Calculations on intermetallic Fe₅Co₃PdNi (P4mm) with HISS (remark: another spin order may be lower) yield a net moment of 22.65 μB per formula unit.
Calculations on Th₂PaO₆ (thorium protactinium oxide) (Immm) with r2SCAN meta-GGA yield a net moment of 0.00 μB per formula unit.
Calculations on CaMnSiS4 (Ama2) with r2SCAN meta-GGA yield a net moment of 0.00 μB per formula unit.
Calculations on Ca₃Ga₃Sn₂O₁₂ (calcium gallium tin oxide) (Ia3̄d) with r2SCAN meta-GGA yield a net moment of 1.0 μB per formula unit.
Calculations on ZrSnSe₄ (zirconium tin selenide) (Imm2) with HSEsol yield a net moment of 0.00 μB per formula unit.
Calculations on AgLiMnAsTe4 (I-4) with BEEF-vdW (remark: another spin order may be lower) yield a net moment of 4.03 μB per formula unit.
With r2SCAN meta-GGA, we obtain for Ba₂As (barium arsenide) (I4̄2d) a net moment of 0.00 μB per formula unit.
With r2SCAN meta-GGA, we obtain for intermetallic ScNb₂Zn₆ (P6/mmm) a net moment of 0.50 μB per formula unit.